First-principles data

Formula, Space group, Case, Theory, Median mean free path Λ of thermal energy carriers [nm], Median heat-carrier speed [km s⁻¹], Median lifetime of heat-carrying phonons [ps]
monoclinic Sr2YNbO6, No. 14, evaluated at temperature T = 600 K, r²SCAN, 11, 3.1, 2.7
monoclinic YWN3, No. 15, evaluated at temperature T = 600 K, r²SCAN, 18, 2.6, 6.5